Computed values

## V₆MoFe in Cmmm, orthorhombic
r²SCAN results
E_hull: 32 meV/atom
crystal binding energy relative to isolated atoms: 4.84 eV per atom
DOS at E_F: 1.05 per eV per atom
band value of the electronic specific heat coefficient: 19.76 mJ/(mol K²)
mass per unit volume: 7.23 g/cm^3

## VW7 in P4/mmm
r²SCAN results
E_hull: 0.0 meV/atom
crystal binding energy relative to isolated atoms: 7.61 eV per atom
DOS at E_F: 0.36 per eV per atom
band value of the electronic specific heat coefficient: 6.72 mJ/(mol K²)
mass per unit volume: 17.82 g/cm^3
DFT+SOC formation energy: -0.050 eV per atom

## hexagonal close-packed Sr
GGA-PBEsol results
third-law entropy at 298.15 K: 54.62 J/(mol K)
observed: Sr (fcc, Fm-3m): standard entropy 12.5 cal/(mol K)

## TiAl3-type VPt₃, (100) plane strained biaxially by +1.5%, remaining dimensions unchanged
PBEsol+DMFT results
electronic specific-heat coefficient γ: 18.552 mJ/(mol K²)

## BaYCoMnO₅ in Cm, monoclinic
r2SCAN+U results
E_hull: 39 meV/atom
DOS at E_F: 0.11 per eV per atom
band value of the electronic specific heat coefficient: 2.34 mJ/(mol K²)
mass per unit volume: 6.05 g/cm^3

## CsBaNiCl₆ in I4̄m2, tetragonal
r2SCAN+U+rVV10 results
E_hull: 66 meV/atom
DOS at E_F: 0.15 per eV per atom
band value of the electronic specific heat coefficient: 3.15 mJ/(mol K²)
mass per unit volume: 3.96 g/cm^3

## ScIrPtZn in F4̄3m, cubic
r²SCAN results
E_hull: 53 meV/atom
crystal binding energy relative to isolated atoms: 5.42 eV per atom
DOS at E_F: 0.25 per eV per atom
band value of the electronic specific heat coefficient: 2.32 mJ/(mol K²)
mass per unit volume: 13.51 g/cm^3
DFT+SOC formation energy: -0.819 eV per atom

## K₄CdP₂ in R3̄m, rhombohedral
PET-OMAD-S (machine-learned potential) results
mean linear expansion coefficient α at room temperature: 31.32 ppm/K
linear thermal expansion coefficient perpendicular to the c axis at room temperature: 33.32 ppm/K
CTE ∥ c at room temperature: 27.33 ppm/K
Gruneisen gamma at room temperature: 1.351
constant-pressure heat capacity at room temperature: 174.65 J/(mol K)
third-law entropy at 298.15 K: 302.68 J/(mol K)

## ScCu₈Zn₄ in I4/mmm, tetragonal
r²SCAN results
E_hull: 55 meV/atom
crystal binding energy relative to isolated atoms: 3.27 eV per atom
DOS at E_F: 0.38 per eV per atom
band value of the electronic specific heat coefficient: 11.6 mJ/(mol K²)
mass per unit volume: 7.93 g/cm^3

## Ta₃RhPt₂ in P4/mmm, tetragonal
PBEsol+DMFT results
electronic specific-heat coefficient γ: 9.870 mJ/(mol K²)

## BaSrCa₂Se₄ in P2/m, monoclinic
r2SCAN+rVV10 results
C_v(50 K): 77.6 J/(mol K)
C_v(100 K): 148.8 J/(mol K)
C_v(200 K): 184.8 J/(mol K)
C_v(298 K): 192.8 J/(mol K)
C_v(600 K): 197.6 J/(mol K)
C_v(1000 K): 199.2 J/(mol K)

## Au₈ZnSn₂ in C2/m, monoclinic
r²SCAN results
E_hull: 41 meV/atom
crystal binding energy relative to isolated atoms: 3.28 eV per atom
DOS at E_F: 0.29 per eV per atom
band value of the electronic specific heat coefficient: 7.5 mJ/(mol K²)
mass per unit volume: 14.71 g/cm^3
DFT+SOC formation energy: -0.059 eV per atom

## Sr2LaMg9 in R-3m
r²SCAN results
E_hull: 30 meV/atom
crystal binding energy relative to isolated atoms: 1.99 eV per atom
DOS at E_F: 0.67 per eV per atom
band value of the electronic specific heat coefficient: 19.1 mJ/(mol K²)
mass per unit volume: 2.56 g/cm^3

## YPt₂Au₃ in Imm2, orthorhombic
r²SCAN results
E_hull: 7 meV/atom
crystal binding energy relative to isolated atoms: 4.94 eV per atom
DOS at E_F: 0.26 per eV per atom
band value of the electronic specific heat coefficient: 3.72 mJ/(mol K²)
mass per unit volume: 15.95 g/cm^3
DFT+SOC formation energy: -0.638 eV per atom

## ReRuFeAl in F-43m, on the lattice of MnRuFeAl
PBEsol+DMFT results
electronic specific-heat coefficient γ: 42.08 mJ/(mol K²)

## InRuCo₂C in Cmmm, orthorhombic
PBEsol+DMFT results
electronic specific-heat coefficient γ: 18.315 mJ/(mol K²)

## VSn2Se6 in P-31m, sheet, 2 layers
PBEsol+DMFT results
electronic specific-heat coefficient γ: 9.063 mJ/(mol K²)

## La₂MnZnAs₂O₂ in P4̄m2, tetragonal
r²SCAN results
C_v(50 K): 52.8 J/(mol K)
C_v(100 K): 113.6 J/(mol K)
C_v(200 K): 164.0 J/(mol K)
C_v(298 K): 181.6 J/(mol K)
C_v(600 K): 194.4 J/(mol K)
C_v(1000 K): 197.6 J/(mol K)

## CaAuO2 in C2/m
PET-OMAD-S (machine-learned potential) results
lowest zone-center optical phonon frequency (negative if imaginary): 72.99 1/cm
mean linear expansion coefficient α at room temperature: 11.59 ppm/K
Gruneisen gamma at room temperature: 1.371
constant-pressure heat capacity at room temperature: 85.48 J/(mol K)
third-law entropy at 298.15 K: 104.00 J/(mol K)

## PtPdSi in F4̄3m, cubic
PBEsol+DMFT results
electronic specific-heat coefficient γ: 3.219 mJ/(mol K²)

## V₂Sn₃SSe₉ in P3m1, trigonal
PBEsol+DMFT results
electronic specific-heat coefficient γ: 84.50 mJ/(mol K²)

## NiAu6Zn in P4/mmm
r²SCAN results
E_hull: 64 meV/atom
crystal binding energy relative to isolated atoms: 3.34 eV per atom
DOS at E_F: 0.39 per eV per atom
band value of the electronic specific heat coefficient: 7.44 mJ/(mol K²)
mass per unit volume: 16.71 g/cm^3

## TiNbCo₄ in F4̄3m, cubic
PBEsol+DMFT results
electronic specific-heat coefficient γ: 36.990 mJ/(mol K²)

## Zr₅Rh in Cmmm, orthorhombic
r²SCAN results
E_hull: 48 meV/atom
crystal binding energy relative to isolated atoms: 5.90 eV per atom
DOS at E_F: 1.20 per eV per atom
band value of the electronic specific heat coefficient: 16.98 mJ/(mol K²)
mass per unit volume: 7.28 g/cm^3

## BiCoGaO₆ in P321, trigonal
PET-OMat, harmonic, at constant volume, on a structure that the potential relaxed and DFT didn't results
constant-volume heat capacity C_V at 298 K (MLIP, harmonic approximation): 172.8 J/(mol K)

## Y₃Au₄Si₄ in Immm, orthorhombic
r²SCAN results
E_hull: 41 meV/atom
crystal binding energy relative to isolated atoms: 4.82 eV per atom
DOS at E_F: 0.19 per eV per atom
band value of the electronic specific heat coefficient: 5.0 mJ/(mol K²)
mass per unit volume: 9.26 g/cm^3
DFT+SOC formation energy: -0.773 eV per atom

## Ca₂CuRhN₂ in Pmmm, orthorhombic
r²SCAN results
E_hull: 15 meV/atom
crystal binding energy relative to isolated atoms: 4.52 eV per atom
DOS at E_F: 0.39 per eV per atom
band value of the electronic specific heat coefficient: 5.58 mJ/(mol K²)
mass per unit volume: 4.82 g/cm^3

## a-Bi₀.₅Zr₀.₅Ox
r2SCAN+rVV10 results
remark: a learned potential made the glass; the cells have voids
vibrational contribution to the entropy at room temperature: 2.87 k_B per atom
vibrational zero-point energy: 58.3 meV/atom

## LaY2Ga in P4/mmm
r²SCAN results
E_hull: 73 meV/atom
crystal binding energy relative to isolated atoms: 4.09 eV per atom
DOS at E_F: 0.55 per eV per atom
band value of the electronic specific heat coefficient: 5.20 mJ/(mol K²)
mass per unit volume: 5.54 g/cm^3

## Ba3CoSb2O9 in P63/mmc
r2SCAN+U results
vibrational entropy at 50 K: 36 J/(mol K)
vibrational entropy at 100 K: 116 J/(mol K)
vibrational entropy at 200 K: 261 J/(mol K)
vibrational entropy at 298 K: 374 J/(mol K)
vibrational entropy at 600 K: 606 J/(mol K)
vibrational entropy at 1000 K: 790 J/(mol K)

## Nb5Pd2 in I4/mmm, (100) surface, 4.9 Å film
PBEsol+DMFT results
electronic specific-heat coefficient γ: 14.042 mJ/(mol K²)

## AlTi4N3 in P63/mmc
r²SCAN results
E_hull: 0.0 meV/atom
crystal binding energy relative to isolated atoms: 6.23 eV per atom
DOS at E_F: 0.15 per eV per atom
band value of the electronic specific heat coefficient: 2.80 mJ/(mol K²)
mass per unit volume: 4.81 g/cm^3
observed: Sommerfeld coefficient 8.16 mJ/(mol K²) (adiabatic calorimetry), density 4.7 g/cm³ (413 MAX phase)